{"formula": "CaLaFeVO6", "sg": "No. 7", "xc": "r2SCAN+U", "La quadrupolar coupling constant CQ (absolute value) [MHz]": 46.8, "highest zero-field quadrupole resonance frequency of the La nuclei [MHz]": 9.16, "electric field gradient Vzz at Fe [×10²¹ V/m²]": 2.56, "Fe quadrupolar asymmetry parameter ηQ": 0.13, "electric field gradient Vzz at V [×10²¹ V/m²]": 5.20, "V quadrupolar asymmetry parameter ηQ": 0.12}
{"formula": "Bi3In3S8", "sg": "R-3m", "case": "electrons", "xc": "HSE06 + SOC", "maximum power factor divided by relaxation time at 300 K [×10¹⁰ W/(m K² s)]": 0.32, "maximum power factor divided by relaxation time at 600 K [×10¹⁰ W/(m K² s)]": 0.83, "maximum power factor divided by relaxation time at 900 K [×10¹⁰ W/(m K² s)]": 1.3}
{"formula": "Cu2Ge", "sg": "Fm-3m", "xc": "r²SCAN", "min. optical phonon freq. at Γ (imag. as negative) [cm⁻¹]": 143.9}
{"formula": "PtZn6Ga12", "sg": "No. 148", "xc": "r²SCAN", "calculated band gap with SOC [eV]": 0.00}
{"formula": "Zn3BeS4", "sg": "No. 121", "case": "temperature: 300, grain: 20", "xc": "Boltzmann equation in PET-MAD, on a structure that the potential relaxed and DFT didn't", "average lattice thermal conductivity at 300 K for a grain size of 20 nm (BTE, machine-learning potential) [W m⁻¹ K⁻¹]": 3.01}
{"formula": "Ti4RhAu3", "sg": "No. 139", "xc": "GGA-PBEsol", "min. optical phonon freq. at Γ (imag. as negative) [cm⁻¹]": 57.76}
{"formula": "Zr2FeAu", "sg": "No. 123", "xc": "r²SCAN", "abs(m_spin) on Zr (SOC) [μB]": 0.39, "abs(m_spin) on Fe (SOC) [μB]": 2.12}
{"formula": "K2ThSeS2", "sg": "No. 12", "xc": "HSE", "calculated bandgap energy [eV]": 3.66}
{"formula": "GaSiTe", "sg": "No. 166", "case": "conduction electrons", "xc": "r2SCAN + SOC", "remark": "The undoped crystal's own electrons and holes change the coefficient by 10 μV/K or more up to 10¹⁸ per cm³ at 900 K, and the second set's often at heavier doping and lower temperature too. Those values hang on the gap, and on giving electrons and holes the same relaxation time. r2SCAN usually makes a gap too narrow. HSE06 gives these bands a gap of 1.08 eV", "peak τ-scaled power factor σS²/τ at 300 K under the constraint abs(S) ≥ 100 μV K⁻¹ [×10¹⁰ W/(m K² s)]": 13, "peak τ-scaled power factor σS²/τ at 600 K under the constraint abs(S) ≥ 100 μV K⁻¹ [×10¹⁰ W/(m K² s)]": 44}
{"formula": "Mn7AuN2", "sg": "No. 123", "xc": "r²SCAN", "volume [Å³/atom]": 12.8}
{"formula": "La3Ni2Ga7", "sg": "No. 166", "xc": "r²SCAN", "absorptive part of the interband relative permittivity at 3 eV": 15, "absorptive part of the interband relative permittivity at 5 eV": 8.0}
{"formula": "ScSiTe3", "sg": "No. 162", "xc": "r2SCAN + SOC", "remark": "The undoped crystal's own electrons and holes change the coefficient by 10 μV/K or more up to 10¹⁸ per cm³ at 600 K and up to 10¹⁹ at 900 K, and the second set's often at heavier doping and lower temperature too. Those values hang on the gap, and on giving electrons and holes the same relaxation time. r2SCAN usually makes a gap too narrow. HSE06 gives these bands a gap of 0.97 eV", "undoped Seebeck coefficient α at 300 K (scattering rate ∝ DOS) [μV/K]": 780, "undoped Seebeck coefficient α at 600 K (scattering rate ∝ DOS) [μV/K]": 387, "undoped Seebeck coefficient α at 900 K (scattering rate ∝ DOS) [μV/K]": 241}